Simulation summary

r2SCAN run on Cr₂Ni₃Pt₄ [C2/m, no. 12] finished: largest sphere-integrated spin magnetic moment = 2.80 μB
r2SCAN+U run on AlTi2O4 [I-4] finished: largest sphere-integrated spin magnetic moment = 0.94 μB
r2SCAN+U run on Sr₂Ni(SeO₃)₂Cl₂ [P2₁/c, no. 14] finished: largest sphere-integrated spin magnetic moment = 1.70 μB, energy change from the most favourable altermagnetic order to the most favourable competing order = -2.4 meV per magnetic atom
r2SCAN+U run on Pu₂O₅ [C2/c, no. 15] finished: largest sphere-integrated spin magnetic moment = 2.75 μB, energy change from the most favourable altermagnetic order to the most favourable competing order = -16 meV per magnetic atom
r2SCAN+rVV10 run on MnSbSe₂ [P2₁/m, no. 11] finished: largest sphere-integrated spin magnetic moment = 3.79 μB
r2SCAN run on AcScIrO6 [P312] finished: largest sphere-integrated spin magnetic moment = 1.17 μB
r2SCAN+rVV10 run on NpSe₂I₂ [C2/m, no. 12] finished: largest sphere-integrated spin magnetic moment = 3.19 μB
r2SCAN run on AcAg₃F₈ [Cm, no. 8] finished: largest sphere-integrated spin magnetic moment = 0.42 μB
r2SCAN+U run on TlCoF₅ [C2/c, no. 15] finished: largest sphere-integrated spin magnetic moment = 2.62 μB, energy change from the most favourable altermagnetic order to the most favourable competing order = -1.0 meV per magnetic atom
r2SCAN run on Na₆VH₈ [Fm3̄m, no. 225] finished: largest sphere-integrated spin magnetic moment = 1.84 μB
r2SCAN+U run on Co-1212 (Sr₂YCu₂CoO₇) finished: largest sphere-integrated spin magnetic moment = 2.75 μB, average spin splitting in the highest 1 eV of occupied states = 0.018 eV, average spin splitting in the lowest 1 eV of unoccupied states = 0.002 eV, energy change from the most favourable altermagnetic order to the most favourable competing order = 2.6 meV per magnetic atom
r2SCAN+U run on Sr2NbVO6 [C2/m] finished: largest sphere-integrated spin magnetic moment = 1.45 μB, energy change from the most favourable altermagnetic order to the most favourable competing order = -30 meV per magnetic atom
r2SCAN+U run on Sr₂LaCu₃O₆ [P4/mmm, no. 123] finished: largest sphere-integrated spin magnetic moment = 0.60 μB
r2SCAN run on UCoAl₄ [P6̄2m, no. 189] finished: largest sphere-integrated spin magnetic moment = 2.04 μB
r2SCAN+rVV10 run on C₂₀H₁₈Fe₃N₄O₁₈ [P1̄, no. 2] finished: largest sphere-integrated spin magnetic moment = 3.50 μB
r2SCAN+U run on CuTi2O5 [C2/c] finished: largest sphere-integrated spin magnetic moment = 0.71 μB, average spin splitting in the highest 1 eV of occupied states = 0.052 eV, average spin splitting in the lowest 1 eV of unoccupied states = 0.031 eV, energy change from the most favourable altermagnetic order to the most favourable competing order = 0.0 meV per magnetic atom
r2SCAN run on Sc5TiZn6 [Cmmm] finished: largest sphere-integrated spin magnetic moment = 1.13 μB
r2SCAN+rVV10 run on Ag₆TcBr₁₂ [R3̄, no. 148] finished: largest sphere-integrated spin magnetic moment = 2.02 μB
r2SCAN run on Ti₆CoZn [I4/mmm, no. 139] finished: largest sphere-integrated spin magnetic moment = 1.55 μB
r2SCAN+U run on Ca₂MnPaO₆ [P2₁/c, no. 14] finished: largest sphere-integrated spin magnetic moment = 3.34 μB, energy change from the most favourable altermagnetic order to the most favourable competing order = -1.4 meV per magnetic atom
r2SCAN+U run on MnFeP4O12 [C2/c] finished: largest sphere-integrated spin magnetic moment = 4.23 μB, energy change from the most favourable altermagnetic order to the most favourable competing order = -2.9 meV per magnetic atom
r2SCAN run on Sc₆PS₂ [C2/m, no. 12] finished: largest sphere-integrated spin magnetic moment = 0.16 μB
r2SCAN run on Ba₅Sn₂ [Ibam, no. 72] finished: largest sphere-integrated spin magnetic moment = 0.24 μB
r2SCAN+U+rVV10 run on In4VCl6 [P4/mnc] finished: largest sphere-integrated spin magnetic moment = 2.48 μB, average spin splitting in the highest 1 eV of occupied states = 0.014 eV, average spin splitting in the lowest 1 eV of unoccupied states = 0.011 eV, energy change from the most favourable altermagnetic order to the most favourable competing order = 0.2 meV per magnetic atom